Q: What does OFR2 give for Y₃SiC (space group #221)?
A: The unit cell volume (Z = 1) is 108.3 Å³.

Q: What does LDA give for Ca₂CdI₆ (space group #162)?
A: The volume of the conventional unit cell is 323.1 Å³ and the number of formula units Z is 1.

Task: estimate the r2SCAN+U result for YbFe₄Cm₃O₁₂ (space group #6).
Answer: unit-cell volume (20 atoms) 233.0 Å³

Q: What does PET-MAD-S 1.6 (machine-learned potential) give for TaNb₂Al (space group #123)?
A: The cell volume is 70.14 Å³ and the number of formula units Z is 1.

Q: What does GGA-PBEsol give for Ag4Cu (space group Pmmm)?
A: The cell volume (Z = 2) is 156.6 Å³.

Task: estimate the r²SCAN result for Nb₂CrRu (space group #225).
Answer: cell volume V 244.0 Å³ and number of atoms in the cell 16

Q: What does PET-MAD-S 1.6 (machine-learned potential) give for KLiBe₂Bi₂ (space group #164)?
A: The cell volume (6 atoms) is 140.7 Å³.

Task: estimate the PBE+D3(BJ) result for LaLuO₃ (space group #156).
Answer: unit cell volume 73.13 Å³, number of formula units Z 1 and volume per atom 14.63 Å³

Task: estimate the r²SCAN result for Ni3ZnC (space group Pm-3m).
Answer: cell volume 52.25 Å³ and number of atoms in the cell 5

Q: What does HSE06 give for In2Al2P3Sb (space group R3m)?
A: The cell volume V (hexagonal axes) is 603.3 Å³ and the number of atoms in the cell is 24.

Task: estimate the PET-OMat-S (machine-learned potential) result for MgY₂Se₄ (space group #187).
Answer: cell volume V 227.8 Å³ and number of formula units Z 1

Q: What does GGA-PBEsol give for Mn2Fe2Pt4Ni5 (space group Cm)?
A: The volume of the conventional unit cell is 324.6 Å³ and the number of formula units Z is 2.

Task: estimate the PET-OMAD-S (machine-learned potential) result for ordered PdSi₀.₇₅Ge₀.₂₅ (space group #6).
Answer: unit cell volume (8 atoms) 118.8 Å³

Q: What does r²SCAN give for BaGe (space group #63)?
A: The unit cell volume is 265.1 Å³ and the number of atoms in the cell is 8.

Q: What does LDA give for pyrite-type SiO2 (space group Pa-3)?
A: The cell volume (12 atoms) is 87.18 Å³.

Task: estimate the r²SCAN result for Sc₃AgAl₃Ge₂ (space group #189).
Answer: cell volume 161.6 Å³, number of atoms in the cell 9 and volume per atom 17.95 Å³

Q: What does GGA-PBEsol give for Sr₂ZnAg₄Ga₃ (space group #115)?
A: The cell volume (10 atoms) is 211.6 Å³.

Q: What does r²SCAN give for Ta₂NbC₃ (space group #194)?
A: The cell volume V is 136.1 Å³ and the number of atoms in the cell is 12.

Q: What does r²SCAN give for K₂PdF₆ (space group #225)?
A: The unit cell volume is 548.7 Å³ and the number of atoms in the cell is 36.

Task: estimate the GGA-PBEsol result for Rb₃AuSn₄ (space group #59).
Answer: unit cell volume 611.3 Å³, number of atoms in the cell 16 and volume per atom 38.20 Å³

Task: estimate the r²SCAN result for Tl2SnSe4 (space group P21/c).
Answer: cell volume V 948.6 Å³ and number of formula units Z 4

Q: What does r²SCAN give for Hf₂S (space group #194)?
A: The cell volume V (Z = 2) is 116.3 Å³.

Task: estimate the r²SCAN result for Y₈Cu₃Si₃S₂₁ (space group #4).
Answer: unit cell volume (Z = 2) 1465 Å³

Q: What does GGA-PBEsol give for ScHf₃Co₈ (space group #160)?
A: The unit cell volume (hexagonal axes) is 463.5 Å³ and the number of atoms in the cell is 36.